compound, space group, method, result
CsK2Rb2F5, "C2/m, no. 12", PET-MAD-S 1.6+D3(BJ) (machine-learned potential), unit cell volume 427.7 Å³; number of formula units Z 2
Ag2MgSnS4, "I-4, no. 82", r2SCAN+rVV10, unit cell volume 376.8 Å³; number of formula units Z 2; volume per atom 23.55 Å³
KMn2Cl6, "I-42m, no. 121", r2SCAN+U, unit cell volume 456.5 Å³; number of formula units Z 2; volume per atom 25.36 Å³
YRu3B2, "P6/mmm, no. 191", PBEsol, unit cell volume (Z = 1) 77.16 Å³
Pb3CdSeTe3, "Pmmm, no. 47", LDA, unit cell volume (8 atoms) 234.9 Å³; volume per atom 29.37 Å³
Ba3Rh2O9, P63/mmc, r2SCAN, unit cell volume 417.5 Å³; number of atoms in the cell 28
CoNiF4, "Cmmm, no. 65", LDA+U, unit cell volume (Z = 2) 128.3 Å³
InAl2P3, "I-4m2, no. 119", PET-MAD-S 1.6 (machine-learned potential), unit cell volume (Z = 2) 265.7 Å³; volume per atom 22.14 Å³
FeCo2Al4, "I4/mmm, no. 139", r2SCAN, unit cell volume 182.3 Å³; number of atoms in the cell 14
CaFe2I8, "C2/m, no. 12", r2SCAN, unit cell volume (22 atoms) 974.6 Å³
RbMgAlF6, "Imma, no. 74", r2SCAN, unit cell volume 494.6 Å³; number of atoms in the cell 36; volume per atom 13.74 Å³
Li4WO4, "I4/m, no. 87", PBEsol, unit cell volume 184.4 Å³; number of atoms in the cell 18; volume per atom 10.24 Å³
InZr2Te4, "P2/m, no. 10", r2SCAN+rVV10, unit cell volume 231.3 Å³; number of atoms in the cell 7
K3Pb2Cl8, "P-1, no. 2", r2SCAN+rVV10, unit cell volume (13 atoms) 473.7 Å³
LiTaN2, R-3m, r2SCAN, unit cell volume (hexagonal axes) 124.9 Å³; number of atoms in the cell 12; volume per atom 10.41 Å³
Hg2MnBr6, "P-31m, no. 162", r2SCAN+rVV10, unit cell volume 256.5 Å³; number of atoms in the cell 9; volume per atom 28.50 Å³
InScAl2N4, Pm, PBE, unit cell volume 101.8 Å³; number of formula units Z 1
AuCu4, "I4/m, no. 87", PET-OMAD-S (machine-learned potential), unit cell volume 125.1 Å³; number of formula units Z 2
In2Al2AsSb3, "Fmm2, no. 42", r2SCAN, unit cell volume 973.0 Å³; number of atoms in the cell 32; volume per atom 30.41 Å³
Tl2CuBeF6, "C2/c, no. 15", r2SCAN, unit cell volume (40 atoms) 626.0 Å³
KGeF3, "P21/m, no. 11", HSE06, unit cell volume 196.7 Å³; number of atoms in the cell 10
KSnCl3, "R3c, no. 161", PBEsol, unit cell volume (hexagonal axes) 951.3 Å³; number of atoms in the cell 30; volume per atom 31.71 Å³
Ag2MgGeS4, "I-4, no. 82", r2SCAN, unit cell volume (Z = 2) 357.9 Å³
Al2Ir, "Pmmm, no. 47", PBEsol, unit cell volume (Z = 2) 84.81 Å³
Ta2PtSe2S4, "C2/m, no. 12", r2SCAN+rVV10, unit cell volume 372.6 Å³; number of atoms in the cell 18
Ag3BiTe4, "C2/m, no. 12", r2SCAN, unit cell volume 446.3 Å³; number of formula units Z 2; volume per atom 27.89 Å³
Mn2FeAs2, "Ibam, no. 72", r2SCAN, unit cell volume (20 atoms) 341.4 Å³; volume per atom 17.07 Å³
La2Au4ZnGa3, "P-4m2, no. 115", r2SCAN, unit cell volume (10 atoms) 207.8 Å³
LiNbO3, "P4mm, no. 99", MACE-MPA-0 (machine-learned potential), unit cell volume (Z = 1) 67.13 Å³
Sr3InAlSn2, "Imm2, no. 44", r2SCAN, unit cell volume 461.7 Å³; number of atoms in the cell 14
Au3Sn4, C2/m, r2SCAN, unit cell volume (14 atoms) 336.1 Å³
Ta2SiC, "R-3m, no. 166", LDA, "unit cell volume (hexagonal axes, Z = 3) 162.3 Å³"